DFT results

| Crystal | Space group | Functional | Computed least direct gap [eV] |
|---|---|---|---|
| chalcopyrite-type LiPN₂ | - | HSE | 6.04 |
| strontium rhenium oxide (SrReO₃) | R3̄c, rhombohedral | r²SCAN | 1.64 |